First-principles data

Sc-Au-Zn compound ScAuZn2 in Fm-3m, cubic; r²SCAN; bare conduction-electron plasma energy Ep: 4.74 eV; lowest plasmon energy ħω_pl: 12.93 eV; plasmonic figure of merit −ε′/ε″ at 633 nm: 0.01; αs (opaque sample): 48 %; light transmittance τv of a 10 nm layer: 31 %; mean imaginary part of the interband dielectric function from 800 to 2500 nm: 14
magnesium gold aluminum germanide Mg3AuAl3Ge2 in P-62m, hexagonal; r²SCAN; bare conduction-electron plasma energy Ep: 3.39 eV; lowest bare plasma energy over all polarisations: 3.30 eV; lowest plasmon energy ħω_pl: 15.42 eV; αs (opaque sample): 44 %; light transmittance τv of a 10 nm layer: 11 %; hyperbolic spectral bandwidth Δ(ħω): 0.00 eV
Ta-W compound Ta8W in I4/mmm, tetragonal; r²SCAN; bare conduction-electron plasma energy Ep: 6.85 eV; lowest bare plasma energy over all polarisations: 6.17 eV; lowest plasmon energy ħω_pl: 22.87 eV; plasmonic figure of merit −ε′/ε″ at 633 nm: 0.22; αs (opaque sample): 33 %; light transmittance τv of a 10 nm layer: 37 %
CaRu2SiAs in I4mm, tetragonal; r²SCAN; bare conduction-electron plasma energy Ep: 3.82 eV; lowest bare plasma energy over all polarisations: 3.70 eV; lowest plasmon energy ħω_pl: 19.61 eV; αs (opaque sample): 53 %; light transmittance τv of a 10 nm layer: 30 %; hyperbolic spectral bandwidth Δ(ħω): 0.00 eV
strontium gallium antimonide Sr4GaSb4 in P4_2/nmc, tetragonal; r2SCAN+rVV10; bare conduction-electron plasma energy Ep: 1.83 eV; lowest bare plasma energy over all polarisations: 1.75 eV; lowest plasmon energy ħω_pl: 12.17 eV; αs (opaque sample): 70 %; light transmittance τv of a 10 nm layer: 49 %; hyperbolic spectral bandwidth Δ(ħω): 0.00 eV
Ba-Sr-Ag compound BaSr2Ag2 in P2_1/m, monoclinic; r²SCAN; bare conduction-electron plasma energy Ep: 2.65 eV; lowest bare plasma energy over all polarisations: 2.32 eV; lowest plasmon energy ħω_pl: 8.05 eV; plasmonic figure of merit −ε′/ε″ at 633 nm: 0.83; αs (opaque sample): 38 %; light transmittance τv of a 10 nm layer: 49 %
Mn-Co-Ru compound Mn5Co4Ru in P4/mmm, tetragonal; r²SCAN; bare conduction-electron plasma energy Ep: 3.94 eV; lowest bare plasma energy over all polarisations: 3.47 eV; lowest plasmon energy ħω_pl: 9.46 eV; αs (opaque sample): 41 %; light transmittance τv of a 10 nm layer: 21 %; hyperbolic spectral bandwidth Δ(ħω): 0.00 eV
La-Sc-Sn compound La3ScSn2 in Immm, orthorhombic; r²SCAN; bare conduction-electron plasma energy Ep: 2.05 eV; lowest bare plasma energy over all polarisations: 1.65 eV; lowest plasmon energy ħω_pl: 12.41 eV; αs (opaque sample): 51 %; light transmittance τv of a 10 nm layer: 33 %; hyperbolic spectral bandwidth Δ(ħω): 0.00 eV
magnesium iridium silicide Mg3IrSi3 in C2/m, monoclinic; r²SCAN; bare conduction-electron plasma energy Ep: 4.07 eV; lowest bare plasma energy over all polarisations: 3.02 eV; lowest plasmon energy ħω_pl: 17.10 eV; αs (opaque sample): 46 %; light transmittance τv of a 10 nm layer: 25 %; hyperbolic spectral bandwidth Δ(ħω): 0.00 eV
Sc-Ni-Pt compound Sc2NiPt in Amm2, orthorhombic; r²SCAN; bare conduction-electron plasma energy Ep: 4.53 eV; lowest bare plasma energy over all polarisations: 3.27 eV; lowest plasmon energy ħω_pl: 11.60 eV; plasmonic figure of merit −ε′/ε″ at 633 nm: 0.10; αs (opaque sample): 41 %; light transmittance τv of a 10 nm layer: 24 %
copper zinc manganese sulfide CuZn2MnS4 in I-42m, tetragonal; r²SCAN; bare conduction-electron plasma energy Ep: 2.32 eV; lowest bare plasma energy over all polarisations: 1.80 eV; lowest plasmon energy ħω_pl: 1.42 eV; photon-energy span of the clear window above the plasmon: 1.43 eV; αs (opaque sample): 74 %; light transmittance τv of a 10 nm layer: 89 %
Ag-Al-Sn compound Ag15Al4Sn in P4/mmm, tetragonal; r²SCAN; bare conduction-electron plasma energy Ep: 7.33 eV; lowest bare plasma energy over all polarisations: 6.69 eV; plasmonic figure of merit −ε′/ε″ at 633 nm: 1.7; αs (opaque sample): 19 %; light transmittance τv of a 10 nm layer: 37 %; hyperbolic spectral bandwidth Δ(ħω): 0.00 eV
La-Ir compound LaIr in Cmcm, orthorhombic; r²SCAN; bare conduction-electron plasma energy Ep: 2.13 eV; lowest bare plasma energy over all polarisations: 1.48 eV; lowest plasmon energy ħω_pl: 10.89 eV; αs (opaque sample): 39 %; light transmittance τv of a 10 nm layer: 14 %; hyperbolic spectral bandwidth Δ(ħω): 0.00 eV
Ca2Ni4ZnSb3 in P-4m2; r²SCAN; bare conduction-electron plasma energy Ep: 4.09 eV; lowest bare plasma energy over all polarisations: 3.33 eV; lowest plasmon energy ħω_pl: 14.63 eV; plasmonic figure of merit −ε′/ε″ at 633 nm: 0.26; αs (opaque sample): 43 %; light transmittance τv of a 10 nm layer: 39 %
ytterbium manganese silicide YbMnSi in Pnma, orthorhombic; r²SCAN; bare conduction-electron plasma energy Ep: 1.20 eV; lowest bare plasma energy over all polarisations: 1.11 eV; lowest plasmon energy ħω_pl: 15.18 eV; αs (opaque sample): 52 %; light transmittance τv of a 10 nm layer: 28 %; hyperbolic spectral bandwidth Δ(ħω): 0.00 eV
In12GeBi3 in P4/mmm; r²SCAN; bare conduction-electron plasma energy Ep: 7.27 eV; lowest bare plasma energy over all polarisations: 7.19 eV; lowest plasmon energy ħω_pl: 11.27 eV; plasmonic figure of merit −ε′/ε″ at 633 nm: 1.2; αs (opaque sample): 16 %; light transmittance τv of a 10 nm layer: 13 %